DFT results

With r2SCAN meta-GGA, we obtain for β-Cu2P2O7 in C2/m (remark: other calculations of this phase find no net moment) a magnetic moment of 2.00 μB per formula unit.
With r2SCAN meta-GGA, we obtain for Ca4 P4 Si1 in P4̄3n a total magnetic moment of 0.00 μB/formula unit.
Calculations on Li1 O4 Y1 Zr1 in Pbcm with r2SCAN meta-GGA yield a total magnetic moment of 0.00 μB/formula unit.
Calculations on Fe3Ni2 in I4/mmm with r2SCAN meta-GGA yield a net moment of 9.73 μB/formula unit.
With r2SCAN meta-GGA, we obtain for aluminum monotelluride in R3m a magnetic moment of 0.00 μB/formula unit.
With r2SCAN meta-GGA, we obtain for LiGaO2 in P41212 a net magnetic moment per formula unit of 0.00 μB.
With PBE+U, we obtain for Mn3AgO4 in R-3c a net magnetic moment per formula unit of 0.00 μB.
Calculations on B1 Gd16 O48 Ti15 in P1 with r2SCAN+U yield a net moment of 97.00 μB per formula unit.
Calculations on Cu1 Mg1 Mn1 Pt1 Se4 in P3m1 with r2SCAN+rVV10 yield a net magnetic moment of 0.01 μB/formula unit.
Calculations on α-manganese sulfate with rev-vdW-DF2 (remark: in its own antiferromagnetic order) yield a magnetic moment of 0.00 μB/formula unit.
Calculations on Fe1 Ga2 O4 in P3̄m1 with LDA+U (remark: another spin order may be lower) yield a net magnetic moment of 4.06 μB/formula unit.
With r2SCAN+U, we obtain for Cd2 F9 Ni1 Rb3 in P3̄m1 a net moment of 0.00 μB/formula unit.
With HSE06 hybrid DFT, we obtain for Ga6 O13 Sr4 in I4̄3m a magnetic moment per formula unit of 0.00 μB.
With r2SCAN meta-GGA, we obtain for Al1 In2 P3 in Imm2 a net magnetic moment per formula unit of 0.00 μB.
With r2SCAN+rVV10, we obtain for C₁₂H₁₈Au₂CuN₆ in P2₁ a magnetic moment of 0.00 μB/formula unit.
Calculations on In5 Sc1 Ti4 in P4/mmm with MS0 (remark: other calculations of this phase find no net moment) yield a net moment per formula unit of 0.57 μB.
With r2SCAN meta-GGA, we obtain for Pt2 Sb1 Sm5 in I4/mcm (remark: 4f moments left out) a total spin moment per formula unit of 0.00 μB.
Calculations on As2 O8 Rb1 V1 in C2/m with r2SCAN meta-GGA yield a net magnetic moment of 0.00 μB per formula unit.
With r2SCAN meta-GGA, we obtain for Bi2 Cu1 Ir1 O6 in P2₁/c a total spin moment of 0.00 μB per formula unit.
Calculations on Fe2 Mn1 Ni9 in Cmmm with DFT-LDA (remark: another spin order may be lower) yield a magnetic moment of 13.96 μB per formula unit.
With r2SCAN+rVV10, we obtain for Bi2WO6 in Aea2 a magnetic moment of 0.00 μB/formula unit.
Calculations on Mn2 O4 V1 in Cm with r2SCAN+U yield a total magnetic moment of 6.00 μB/formula unit.
With r2SCAN+rVV10, we obtain for Ti2O3(TeO3) in P21/c a net moment of 0.00 μB per formula unit.
Calculations on Ba4 La1 O5 in I4 with r2SCAN meta-GGA yield a total magnetic moment of 0.00 μB/formula unit.
Calculations on Ag2 Li1 O4 V1 in Pc with r2SCAN meta-GGA yield a magnetic moment per formula unit of 0.00 μB.
With r2SCAN meta-GGA, we obtain for CoCN2 in P63/mmc a total magnetic moment of 0.00 μB per formula unit.
With r2SCAN meta-GGA, we obtain for Ag1 Au1 Na2 S2 in C2/c a magnetic moment of 0.00 μB/formula unit.
Calculations on Ag2 Cl1 Hg1 I3 in P1 with r2SCAN meta-GGA yield a net moment per formula unit of 0.00 μB.
With r2SCAN meta-GGA, we obtain for Cs4Mg2CoMn(CN)12 in P4/mmm a net moment per formula unit of 0.00 μB.
Calculations on Cr1 N3 Si1 Zr1 in P3m1 with AM05 yield a total spin moment per formula unit of 0.00 μB.
Calculations on Y2Ti3B2 in P2/c with r2SCAN meta-GGA yield a magnetic moment of 0.16 μB per formula unit.
With r2SCAN+rVV10, we obtain for Ba2Ga in Pnma (remark: the magnetic order is undecided) a magnetic moment of 0.46 μB per formula unit.